Calculated properties

compound & symmetry & theory & remark & highest zone-center phonon [cm⁻¹] \\
\hline
ScSiTe$_3$ & R-3, #148 & SevenNet-0+D3(BJ) (machine-learned potential) & without LO-TO splitting & 443 \\
MoN$_2$F$_4$ & P-1, #2 & r2SCAN+rVV10 & without LO-TO splitting & 2418 \\